DFT results

We ran PET-OMat-S (machine-learned potential) on orthorhombic WSnO4 (Cmmm) (remark: doubtful: it relaxed to a cell whose proportions differ from the given one's by over 8%) and found that its conventional cell volume (Z = 2) is 150.0 Å³ and its volume per atom is 12.50 Å³.
When CO2-I is calculated with HSE06+D3, the cell volume is 183.4 Å³ and the number of atoms in the cell is 12.
When Mg4Pd7Pt (P-1) is calculated with DFT (r2SCAN), the unit cell volume is 186.0 Å³ and the number of formula units Z is 1.
When B2 TiCo is calculated with EAM (force field), the volume of the conventional unit cell is 28.36 Å³ and the number of atoms in the cell is 2.
We ran r²SCAN+SOC on tetragonal Ru4PtGa5 (P4/mmm) and found that its unit cell volume is 137.0 Å³ and its number of formula units Z is 1.
When tetragonal KTlSe2 (I4/mcm) is calculated with DFT (PBEsol), the volume of the conventional unit cell is 454.9 Å³ and the number of atoms in the cell is 16.
When Cs4CuGaTe4 (P-42m) is calculated with r²SCAN+rVV10, the unit cell volume is 411.7 Å³, the number of atoms in the cell is 10 and the volume per atom is 41.17 Å³.
We ran r²SCANh on MgTiMoO6 (P21212) and found that its volume of the unit cell is 386.6 Å³, its number of formula units Z is 4 and its volume per atom is 10.74 Å³.
We ran DFT (PBE) on orthorhombic TaMnH (Amm2) and found that its conventional cell volume is 63.87 Å³ and its number of formula units Z is 2.
We ran r²SCAN+rVV10 on triclinic C11H18CdO10 (P-1) and found that its volume of the conventional unit cell (Z = 2) is 713.6 Å³ and its volume per atom is 8.920 Å³.
We ran r²SCAN+SOC on tetragonal Pd5In (P4/mmm) and found that its cell volume V is 94.61 Å³ and its number of atoms in the cell is 6.
We ran DFT (r2SCAN) on tetragonal CrPt4Ni3 (I4/mmm) (remark: doubtful) and found that its unit cell volume is 214.4 Å³ and its number of atoms in the cell is 16.
When rhombohedral AuAlS2 (R-3m) is calculated with vdW-DF-cx, the conventional cell volume (hexagonal axes) is 230.8 Å³ and the number of atoms in the cell is 12.
We ran DFT (PBEsol) on tetragonal HfZr4C4As (I4/mmm) and found that its unit cell volume is 282.3 Å³ and its number of formula units Z is 2.
When orthorhombic PdNbO4 (Pnna) is calculated with DFT (r2SCAN), the conventional cell volume (Z = 8) is 600.5 Å³.
We ran DFT (r2SCAN) on tetragonal ZrPt5As (P4/mmm) and found that its cell volume V (7 atoms) is 116.5 Å³.
When Ta2Nb3CN4 (P3m1) is calculated with DFT (PBEsol), the volume of the conventional unit cell (Z = 1) is 107.5 Å³.
We ran DFT (PBEsol) on tetragonal MgLaAgSi2 (I-4m2) and found that its unit-cell volume (10 atoms) is 197.8 Å³.
We ran SevenNet-0 (machine-learned potential) on cubic KSrHfBiO6 (F-43m) and found that its unit-cell volume (Z = 4) is 585.3 Å³.
We ran r²SCAN+rVV10 on monoclinic Co3Se4O10Cl2 (C2/m) and found that its cell volume V (Z = 2) is 546.4 Å³.
We ran WC on monoclinic Rb2LaBiTe4 (P2/m) and found that its unit cell volume (8 atoms) is 310.4 Å³.
We ran PBE+D3 on rhombohedral SiTe4 (R-3m) and found that its unit cell volume (hexagonal axes, Z = 3) is 409.6 Å³.
We ran DFT (r2SCAN) on K3Cd2SbO6 (C2/m) and found that its volume of the conventional unit cell is 352.1 Å³ and its number of atoms in the cell is 24.
We ran DFT (PBE) on monoclinic AgMn3F10 (C2/m) and found that its unit-cell volume is 402.6 Å³, its number of atoms in the cell is 28 and its volume per atom is 14.38 Å³.